Calculated properties

compound  space group  theory  result
rhombohedral ZrPbO3  R3c  r²SCAN  cell volume (hexagonal axes) 435.9 Å³; number of formula units Z 6
Au3RuLa4  Pmm2  GGA-PBEsol  unit-cell volume 204.5 Å³; number of atoms in the cell 8; volume per atom 25.56 Å³
double perovskite Cs2AgInBr6  Fm-3m  GGA-PBE  cell volume 1423 Å³; number of atoms in the cell 40; volume per atom 35.58 Å³
Ag3PS4  I-42m  HSE  conventional cell volume 353.1 Å³; number of formula units Z 2
permingeatite (Cu3SbSe4)  -  r²SCAN  unit cell volume 361.3 Å³; number of atoms in the cell 16; volume per atom 22.58 Å³
Sc6Se5S  P-62m  HSE  cell volume V (12 atoms) 239.8 Å³
CaSr3S2O2  P4/mmm  HSE  unit cell volume 177.0 Å³; number of formula units Z 1; volume per atom 22.13 Å³
SrEuMnO4  I4mm  r²SCAN  volume of the unit cell 179.8 Å³; number of atoms in the cell 14
InFeV6  Pm-3  r²SCAN  volume of the conventional unit cell (8 atoms) 111.2 Å³
Rh2EuGe2  I4/mmm  GGA-PBEsol  volume of the conventional unit cell 177.9 Å³; number of formula units Z 2
WCaF6  Fm-3m  DFT-LDA  conventional cell volume (32 atoms) 565.6 Å³; volume per atom 17.67 Å³
alpha-AgSbS2  C2/c  r²SCAN+rVV10  volume of the conventional unit cell (32 atoms) 743.0 Å³
NiThGe2  Cmcm  r²SCAN  volume of the conventional unit cell (Z = 4) 298.2 Å³
VZrCa2S6  P-3m1  SevenNet-l3i5 (machine-learned potential)  unit-cell volume 231.8 Å³; number of formula units Z 1; volume per atom 23.18 Å³
URb2Cs3S6  C2/m  r²SCAN+rVV10  volume of the unit cell (24 atoms) 825.8 Å³
UCeK2Te4  P2/m  r²SCAN+rVV10  cell volume 299.3 Å³; number of atoms in the cell 8
GaYO2S  P4mm  vdW-DF3-opt2  cell volume V 77.35 Å³; number of formula units Z 1; volume per atom 15.47 Å³
PtPd2Se6  C2/m  r²SCAN+rVV10  cell volume V 362.0 Å³; number of atoms in the cell 18; volume per atom 20.11 Å³
CoP2  P2_1/c  AM05  unit-cell volume (12 atoms) 150.5 Å³; volume per atom 12.54 Å³
Ru3Ni3Ta2  Pmmm  r²SCAN  cell volume V (Z = 1) 106.4 Å³; volume per atom 13.30 Å³
YGdB4C4  I422  r²SCAN  unit cell volume (Z = 2) 207.2 Å³
MoPO4N  Cmc2_1  r²SCAN  cell volume V (28 atoms) 401.0 Å³; volume per atom 14.32 Å³
Bi2SnCd  P-4m2  r²SCAN+rVV10  cell volume (4 atoms) 121.3 Å³
Be4KAs3  P4/mmm  PET-OMAD-S (machine-learned potential)  cell volume (Z = 1) 135.1 Å³